DFT results

ScB₂C (Cmmm) by r2SCAN -> unit cell volume (Z = 4) 149.8 Å³
GePbCSn (P3m1) by PET-OMat-S (machine-learned potential) -> unit cell volume 93.27 Å³, number of formula units Z 1
K₃LiGeO₄ (C2) by PBE -> unit cell volume (Z = 4) 628.9 Å³
Rb₂Na₂HgP₂ (R3̄m) by PET-MAD-S 1.6+D3(BJ) (machine-learned potential) -> unit cell volume (hexagonal axes, 21 atoms) 677.8 Å³, volume per atom 32.28 Å³
CuZnSe₂ (R3m) by PBEsol -> unit cell volume (hexagonal axes) 502.3 Å³, number of atoms in the cell 24, volume per atom 20.93 Å³
TlAlCl₆ (P2₁2₁2) by r²SCAN+rVV10 -> unit cell volume (16 atoms) 464.6 Å³, volume per atom 29.04 Å³
KLaPt₂Sb₂ (Pmm2) by PBE -> unit cell volume 162.5 Å³, number of formula units Z 1, volume per atom 27.09 Å³
Ti₆Pb₂O (P3̄m1) by r2SCAN -> unit cell volume (Z = 1) 149.5 Å³
fluorite-type SmH₂ by r2SCAN -> unit cell volume (Z = 4) 155.0 Å³
Hf₂MnO₃ (P6̄2c) by r2SCAN -> unit cell volume (Z = 2) 145.1 Å³
Ba₈Ca₇La₈Bi₈CdO₄₈ (C2/m) by r²SCANh -> unit cell volume (160 atoms) 2442 Å³
NiMg (Pm-3m) by MACE-MPA-0 (machine-learned potential) -> unit cell volume 28.33 Å³, number of atoms in the cell 2
LiCe₂Os₃ (C2/m) by r2SCAN -> unit cell volume (Z = 2) 217.3 Å³, volume per atom 18.11 Å³
In₄GaTe₄Se (Imm2) by PET-OMAD-S (machine-learned potential) -> unit cell volume (20 atoms) 545.1 Å³, volume per atom 27.26 Å³
CdSnBi₂ (I4̄2d) by r²SCAN+rVV10 -> unit cell volume (16 atoms) 600.3 Å³
ScMnGe (Pnma) by r2SCAN (remark: not the ground state) -> unit cell volume (12 atoms) 211.3 Å³, volume per atom 17.61 Å³
Ba3Sr3AgZn2 (P-62m) by r2SCAN -> unit cell volume (9 atoms) 366.8 Å³
TiTaNb₃Ru₅ (Pm) by r2SCAN -> unit cell volume (Z = 1) 154.9 Å³
Co2PdGe2 (P4/mbm) by r2SCAN -> unit cell volume (10 atoms) 127.4 Å³
Fe2O3 (P3121) by r²SCAN+U -> unit cell volume 217.7 Å³, number of formula units Z 3, volume per atom 14.51 Å³
Ti2InN (P63/mmc) by MS-PBEl -> unit cell volume (Z = 2) 115.3 Å³
ScCoH₃ (Cmcm) by r2SCAN -> unit cell volume (Z = 4) 155.8 Å³
CrB-type YSi by r2SCAN -> unit cell volume (8 atoms) 173.8 Å³
CuPbSTe (R3m) by rev-vdW-DF2 -> unit cell volume (hexagonal axes) 298.3 Å³, number of formula units Z 3
Hf₄AlC₂N (P6₃/mmc) by r2SCAN -> unit cell volume 227.7 Å³, number of formula units Z 2, volume per atom 14.23 Å³
Cs₂InAlCl₆ (Fm3̄m) by r²SCAN+rVV10 -> unit cell volume 1196 Å³, number of formula units Z 4, volume per atom 29.89 Å³
La₃Mg₂In (P3̄m1) by r2SCAN -> unit cell volume 187.1 Å³, number of atoms in the cell 6
Cr₂ZrVO₆ (R3) by r2SCAN -> unit cell volume (hexagonal axes) 319.2 Å³, number of formula units Z 3
Mn₂GaAl (P4/mmm) by r2SCAN -> unit cell volume 55.88 Å³, number of formula units Z 1, volume per atom 13.97 Å³
L12 Cu3Ag (Pm-3m) by OFR2 -> unit cell volume (Z = 1) 50.88 Å³
Cu₁₆Mg₇PtSi₈Se₂₄S₈ (Cm) by r²SCANh -> unit cell volume 2685 Å³, number of atoms in the cell 128
dreyerite (BiVO₄) by vdW-DF-cx -> unit cell volume 343.9 Å³, number of atoms in the cell 24